According to DFT (r2SCAN), Sc5Ni4Al [P4/mmm] has an elastic stiffness C11 of 166 GPa, an elastic stiffness C12 of 76.1 GPa, an elastic stiffness C13 of 85.0 GPa, an elastic stiffness C33 of 140 GPa, an elastic stiffness C44 of 55.9 GPa and an elastic stiffness C66 of 57.1 GPa. According to DFT (r2SCAN), Fe5Pd [Cmmm] has an elastic stiffness C44 of 45.9 GPa, an elastic stiffness C55 of 81.3 GPa and an elastic stiffness C66 of 94.4 GPa. According to r²SCAN+rVV10, C2H2N10Rb2 [P2_1/c] has an elastic stiffness C44 of 10.0 GPa, an elastic stiffness C55 of 7.9 GPa, an elastic stiffness C66 of 17.2 GPa, an elastic stiffness C15 of 1.4 GPa, an elastic stiffness C25 of 0.4 GPa and an elastic stiffness C35 of 5.5 GPa. At the DFT (r2SCAN) level, Mg4IrAu2 [R-3m] shows an elastic stiffness C11 of 145 GPa, an elastic stiffness C12 of 69.3 GPa, an elastic stiffness C13 of 54.8 GPa, an elastic stiffness C33 of 137 GPa, an elastic stiffness C44 of 37.8 GPa and an elastic stiffness C14 of -5.7 GPa. According to DFT (r2SCAN), Fe5Co2 [I4/mmm] has an elastic stiffness C11 of 290 GPa, an elastic stiffness C12 of 157 GPa, an elastic stiffness C13 of 144 GPa, an elastic stiffness C33 of 283 GPa, an elastic stiffness C44 of 132 GPa and an elastic stiffness C66 of 133 GPa. According to r²SCAN+rVV10, GaBi [Fmmm] has an elastic stiffness C11 of 60.9 GPa, an elastic stiffness C12 of 59.5 GPa, an elastic stiffness C13 of 40.9 GPa, an elastic stiffness C22 of 62.8 GPa, an elastic stiffness C23 of 39.8 GPa and an elastic stiffness C33 of 78.7 GPa. At the r²SCAN+rVV10 level, Sb4(P2Se6)3 [P2_1/c] shows an elastic stiffness C44 of 10.0 GPa, an elastic stiffness C55 of 14.6 GPa, an elastic stiffness C66 of 18.8 GPa, an elastic stiffness C15 of 3.1 GPa, an elastic stiffness C25 of 1.7 GPa and an elastic stiffness C35 of 2.6 GPa. At the DFT (r2SCAN) level, ZnAl14Si [Amm2] shows an elastic stiffness C11 of 143 GPa, an elastic stiffness C12 of 63.9 GPa, an elastic stiffness C13 of 61.9 GPa, an elastic stiffness C22 of 142 GPa, an elastic stiffness C23 of 69.7 GPa and an elastic stiffness C33 of 136 GPa. At the DFT (r2SCAN) level, ZrBi [P2_13] shows an elastic stiffness C11 of 184 GPa, an elastic stiffness C12 of 53.9 GPa and an elastic stiffness C44 of 40.3 GPa. At the DFT (r2SCAN) level, MgNiAs [P4/nmm] shows an elastic stiffness C11 of 167 GPa, an elastic stiffness C12 of 51.1 GPa, an elastic stiffness C13 of 71.2 GPa, an elastic stiffness C33 of 179 GPa, an elastic stiffness C44 of 50.3 GPa and an elastic stiffness C66 of 36.4 GPa. According to DFT (r2SCAN), Li6Zn3(BO3)4 [P-1] has an elastic stiffness C11 of 202 GPa, an elastic stiffness C12 of 56.4 GPa, an elastic stiffness C13 of 71.5 GPa, an elastic stiffness C22 of 108 GPa, an elastic stiffness C23 of 77.5 GPa and an elastic stiffness C33 of 136 GPa. At the DFT (r2SCAN) level, Y2CoRuAl [Imm2] shows an elastic stiffness C44 of 25.0 GPa, an elastic stiffness C55 of 44.9 GPa and an elastic stiffness C66 of 42.2 GPa. According to DFT (r2SCAN), Nb3AsTe3 [P6_3/m] has an elastic stiffness C11 of 122 GPa, an elastic stiffness C12 of 39.1 GPa, an elastic stiffness C13 of 49.3 GPa, an elastic stiffness C33 of 128 GPa and an elastic stiffness C44 of 62.6 GPa. According to DFT (r2SCAN), Mg3Pd2Ga9 [Immm] has an elastic stiffness C11 of 134 GPa, an elastic stiffness C12 of 66.1 GPa, an elastic stiffness C13 of 58.1 GPa, an elastic stiffness C22 of 148 GPa, an elastic stiffness C23 of 39.4 GPa and an elastic stiffness C33 of 139 GPa. According to DFT (r2SCAN), GdBiO4 [P21/c] has an elastic stiffness C44 of 74.2 GPa, an elastic stiffness C55 of 56.3 GPa, an elastic stiffness C66 of 32.1 GPa, an elastic stiffness C15 of 24.6 GPa, an elastic stiffness C25 of 20.4 GPa and an elastic stiffness C35 of 7.4 GPa. According to r²SCAN+rVV10, C10H12O3N2 [P1] has an elastic stiffness C45 of -0.1 GPa, an elastic stiffness C46 of 1.7 GPa and an elastic stiffness C56 of -0.1 GPa.